Within r2SCAN meta-GGA, Ba5Al5Bi [P-6m2, hexagonal] is found to have a volume of 32.8 Å³ per atom.

TiCoGe [P-62m, hexagonal] ((0001) in-plane biaxial strain of +3.6%, no out-of-plane cell relaxation) was studied in DFT (PBEsol) (remark: doubtful: the average over energy may be far from the value at the Fermi level itself, and can even change the other way), where its density of states within about 0.2 eV of the Fermi level equals 0.844 states/eV per atom.

Within r2SCAN with HSE06's shift, amorphous Si27Te73 (remark: a learned potential made the glass) is found to have a refractive index at 1550 nm of 3.111.

Ca(VO)2(PO4)2·4H2O [P1, triclinic] was studied in r2SCAN+U, where its electron mass (at 5° from b) equals 8.4 m_e and its electron mass (at 5° from a) equals 10 m_e.

A 2D form of ScSbSe3 (isotropic in-plane strain of -0.8%) was studied in DFT (PBEsol), where its electron effective mass equals 0.19 electron masses.

Within r2SCAN meta-GGA, Pd4SbTe [Cmc21, orthorhombic] is found to have a states at Fermi level with spin-orbit coupling of 0.36 per eV per atom.

Within HSE06 hybrid DFT, SnMo3SSe7 [P3m1, trigonal] is found to have a calculated band gap of 0.00 eV.

Within r2SCAN meta-GGA, Er2(SeO3)3 [P-1] is found to have a rms displacement along one axis at 0 K (Er) of 0.032 Å, a rms displacement along one axis at 0 K (Se) of 0.039 Å and a rms displacement along one axis at 0 K (O) of 0.064 Å.

Within r2SCAN meta-GGA, HgGa2SiAs4 [I-42m, tetragonal] is found to have a density of 5.93 g/cm³, an energy above competing phases of 27 meV/atom and a cohesive energy of 3.03 eV/atom.

The 121Sb nuclear gamma resonance (NGR) spectrum of Pd3Sb [Pmmn, orthorhombic] was studied in r2SCAN meta-GGA, where its isomer shift against InSb (Sb) equals 1.46 mm/s, its quadrupole coupling (Sb) equals -1.19 mm/s, its field gradient Vzz (Sb) equals 2.72 ×10²¹ V/m² and its field gradient's asymmetry (Sb) equals 0.87.

The (101) surface plane of DyB2C2 [P4/mbm, tetragonal] (terminated by a half layer of Dy, with BC beneath) was studied in r2SCAN meta-GGA, where its work function equals 2.83 eV.

LaO2 [C2/m] was studied in r2SCAN meta-GGA, where its volume equals 15.5 Å³ per atom.

Within r2SCAN+rVV10, cotunnite-type PbBr2 [Pnma] is found to have a nearest neighbours (Pb–Br) of 2.97 Å.

Within r2SCAN meta-GGA, the a-ZrO2–Au3W interface (remark: a learned potential made the glass; this method failed a lab check: effective work function on HfO₂) is found to have an effective work function of 4.52 eV.

Cu2ZnSiTe2S2 [C2] was studied in r2SCAN meta-GGA, where its refractive indices for light polarised (at θ = 34° from z and φ = 180° from x) equals 2.899, its refractive indices for light polarised (along b) equals 2.936 and its refractive indices for light polarised (at θ = 56° from z and φ = 0° from x) equals 3.052.

Within r2SCAN+rVV10, EuLu2Te4 [P2/m, monoclinic] is found to have a mean Bader basin volume (Eu) of 21.6 Å³, a mean Bader basin volume (Lu) of 15.8 Å³ and a mean Bader basin volume (Te) of 45.9 Å³.